Simulation summary

Within r2SCAN+rVV10, C7H3AgN2O6 (P21/c) is found to have a 11 component of the elastic stiffness tensor in Voigt notation of 30.5 GPa, a 12 component of the elastic stiffness tensor in Voigt notation of 17.5 GPa, a 13 component of the elastic stiffness tensor in Voigt notation of 35.6 GPa, a 22 component of the elastic stiffness tensor in Voigt notation of 21.2 GPa, a 23 component of the elastic stiffness tensor in Voigt notation of 12.9 GPa and a 33 component of the elastic stiffness tensor in Voigt notation of 88.1 GPa.
C14H14CoN2O4 (P-1) was studied in r2SCAN+rVV10, where its 44 component of the elastic stiffness tensor in Voigt notation equals 21.6 GPa, its 55 component of the elastic stiffness tensor in Voigt notation equals 12.1 GPa, its 66 component of the elastic stiffness tensor in Voigt notation equals 12.5 GPa, its 14 component of the elastic stiffness tensor in Voigt notation equals 1.8 GPa, its 15 component of the elastic stiffness tensor in Voigt notation equals -0.2 GPa and its 16 component of the elastic stiffness tensor in Voigt notation equals 0.2 GPa.